Q: What does r2SCAN give for orthorhombic K₂Li₁₄Zr₃O₁₄ (space group Immm, #71)?
A: The energy above hull is 0.0 meV/atom, the cohesive energy is 4.94 eV/atom and the density is 3.18 g/cm³.

Q: What does r2SCAN+rVV10 give for trigonal PbEu₃I₈ (space group P3m1, #156)?
A: The energy above hull is 8 meV/atom, the cohesive energy is 3.39 eV/atom, the density is 5.37 g/cm³ and the formation energy with spin-orbit coupling is -1.529 eV/atom.